Simulation summary

Task: estimate the vdW-DF3-opt1 result for Sr₂MgPt₂Sn₃ [Cm].
Answer: DOS within ~0.2 eV of EF 0.395 states/eV per atom

Q: What does SCAN give for CoZn₆Pd [P4/mmm]?
A: The DOS within ~0.2 eV of EF is 0.483 states/eV per atom.

Q: What does r2SCAN meta-GGA give for the (100) surface of Ag7Al [I4/mmm] (6.1 Å film)?
A: The DOS within ~0.2 eV of EF is 0.291 states/eV per atom.

Task: estimate the LDA+SOC result for TiWNiAl5 [P2].
Answer: DOS within ~0.2 eV of EF 0.614 states/eV per atom

Task: estimate the HSE06 hybrid DFT result for WMn₂Ga(110) surface [P4/mmm] (film thickness 6.3 Å).
Answer: DOS within ~0.2 eV of EF 0.395 states/eV per atom, spin polarization near the Fermi level -13.08 % and largest on-site spin moment 3.664 μB

Q: What does DFT-LDA give for InBSb₂ [P-4m2]?
A: The DOS within ~0.2 eV of EF is 0.109 states/eV per atom.

Q: What does DFT-LDA give for RbKCu2F6 [I422] (at 4 GPa)?
A: The DOS within ~0.2 eV of EF is 0.177 states/eV per atom, the spin polarization near the Fermi level is -93.84 % and the largest on-site spin moment is 0.717 μB.

Task: estimate the r2SCAN meta-GGA result for ZrPt5Ag2 [I4/mmm] (on the lattice of ZrPt5Cu2).
Answer: DOS within ~0.2 eV of EF 0.442 states/eV per atom, Voigt–Reuss–Hill shear modulus 90.79 GPa, Hill Young's modulus EH 248.1 GPa, elastic stiffness constant C11 413.6 GPa, elastic stiffness constant C12 202.6 GPa and elastic stiffness constant C13 299.0 GPa